With r2SCAN, we obtain for ilmenite-type TiSnO3 (space group R-3) a volume of the unit cell (hexagonal axes) of 482.7 Å³ and a number of atoms in the cell of 30.

Calculations on Pt$_{6}$SnBi (space group P4/mmm) with r2SCAN yield a volume of the unit cell (8 atoms) of 136.1 Å³.

With HSEsol, we obtain for Co$_{3}$GeAl$_{2}$ (space group P4/mmm) a volume of the unit cell (6 atoms) of 67.50 Å³ and a volume per atom of 11.25 Å³.

With WC, we obtain for CrCl3 (space group Pm-3m) (remark: not the ground state) a volume of the unit cell of 101.1 Å³ and a number of formula units Z of 1.

Calculations on Sn$_{3}$GeS$_{2}$Se$_{6}$ (space group P3m1) with SevenNet-0+D3(BJ) (machine-learned potential) yield a volume of the unit cell of 288.8 Å³ and a number of formula units Z of 1.

With MACE-MPA-0 (machine-learned potential), we obtain for SnSi$_{6}$CGe$_{6}$ (space group R3m) a volume of the unit cell (hexagonal axes, 42 atoms) of 883.8 Å³ and a volume per atom of 21.04 Å³.

Calculations on Zr$_{4}$ZnC$_{2}$Bi (space group P$\bar{6}$m2) with LDA yield a volume of the unit cell of 135.2 Å³ and a number of formula units Z of 1.

With r2SCAN, we obtain for β-gallium mononitride a volume of the unit cell (8 atoms) of 91.51 Å³.

With r2SCAN, we obtain for AlTiVO4 (space group Imma) a volume of the unit cell of 286.2 Å³ and a number of formula units Z of 4.

With r2SCAN+rVV10, we obtain for In$_{5}$Te (space group Cm) a volume of the unit cell of 338.6 Å³ and a number of formula units Z of 2.

With r2SCAN+rVV10, we obtain for WSb2Se5 (space group C2) a volume of the unit cell of 2066 Å³ and a number of formula units Z of 10.

With PET-MAD-S 1.6 (machine-learned potential), we obtain for AuIn$_{3}$As$_{2}$S$_{2}$ (space group P$\bar{4}$m2) a volume of the unit cell of 209.5 Å³, a number of formula units Z of 1 and a volume per atom of 26.18 Å³.

Calculations on SrZn$_{5}$ (space group P6/mmm) with r2SCAN+rVV10 yield a volume of the unit cell of 107.2 Å³ and a number of formula units Z of 1.

With r2SCAN, we obtain for BaZn$_{2}$P$_{2}$ (space group I4/mmm) a volume of the unit cell (Z = 2) of 212.7 Å³.

Calculations on Hg$_{4}$Se$_{3}$S (space group Amm2) with PET-OMat-S (machine-learned potential) yield a volume of the unit cell of 503.7 Å³ and a number of formula units Z of 2.

With WC, we obtain for CaTcF$_{6}$ (space group R$\bar{3}$) a volume of the unit cell (hexagonal axes) of 427.8 Å³, a number of formula units Z of 3 and a volume per atom of 17.83 Å³.

Calculations on CoGa3 (space group P42/mnm) with PET-OMat (a learned potential that was trained on PBE), at its own relaxed structure and not DFT's yield a volume of the unit cell (Z = 4) of 255.5 Å³.

With MACE-MPA-0 (machine-learned potential), we obtain for Co7Ge (space group Pmm2) a volume of the unit cell of 89.24 Å³, a number of atoms in the cell of 8 and a volume per atom of 11.15 Å³.

Calculations on CaTiF$_{6}$ (calcium fluorotitanate) (space group Fm$\bar{3}$m) with PET-MAD-S 1.6 (machine-learned potential) yield a volume of the unit cell of 559.5 Å³, a number of formula units Z of 4 and a volume per atom of 17.48 Å³.

With HSE06, we obtain for AuAl (space group Pnma) a volume of the unit cell (Z = 4) of 137.3 Å³.

Calculations on Sr$_{4}$InGa$_{2}$ (space group R$\bar{3}$m) with r2SCAN yield a volume of the unit cell (hexagonal axes) of 730.8 Å³ and a number of formula units Z of 3.

Calculations on matlockite (lead chloride fluoride) with r2SCAN yield a volume of the unit cell of 122.5 Å³ and a number of atoms in the cell of 6.

Calculations on GdInTeO6 (space group P312) with r2SCAN yield a volume of the unit cell of 121.5 Å³, a number of atoms in the cell of 9 and a volume per atom of 13.50 Å³.

With PBE, we obtain for KSnP (space group P6$_{3}$mc) a volume of the unit cell of 181.9 Å³ and a number of atoms in the cell of 6.